According to PET-OMat-S (machine-learned potential), antiperovskite AlTi3C has a unit-cell volume of 72.97 Å³, a number of atoms in the cell of 5 and a volume per atom of 14.59 Å³.
According to PBE, Ni2Ge (dinickel germanide) in Pnma, No. 62 has a unit-cell volume (12 atoms) of 144.0 Å³.
At the vdW-DF-C09 level, InIrNbLi in F-43m, No. 216 shows a unit-cell volume (16 atoms) of 252.0 Å³ and a volume per atom of 15.75 Å³.
According to PBEsol, ferroelectric lithium tantalate has a unit-cell volume (hexagonal axes) of 315.8 Å³, a number of atoms in the cell of 30 and a volume per atom of 10.53 Å³.